First-principles data

WMoN2 (I4mm) by PET-OMat-S (machine-learned potential) → cell volume 93.81 Å³, number of atoms in the cell 8
ordered Al$_{0.5}$Ga$_{0.5}$As (Cm) by GFN1-xTB (tight binding) → volume of the conventional unit cell 182.4 Å³, number of atoms in the cell 8
TaVPt$_{2}$ (C2/m) by HSE06 hybrid DFT → unit-cell volume (16 atoms) 241.2 Å³, volume per atom 15.07 Å³
ordered In$_{0.75}$Al$_{0.25}$N (C2/m) by DFT (PBE) → cell volume V (16 atoms) 190.9 Å³, volume per atom 11.93 Å³
Au4InSnSb2 (Fmmm) by PET-OMat-S (machine-learned potential) → volume of the unit cell (32 atoms) 764.9 Å³
Cs$_{5}$NaS$_{2}$ (I4/mcm) by DFT (PBE) → volume of the unit cell 1864 Å³, number of formula units Z 4
Ga$_{3}$PAs$_{2}$ (Imm2) by GFN1-xTB (tight binding) → conventional cell volume (12 atoms) 281.4 Å³
LiIrSn$_{2}$ (Cmcm) by r2SCAN meta-GGA → conventional cell volume 321.6 Å³, number of formula units Z 4, volume per atom 20.10 Å³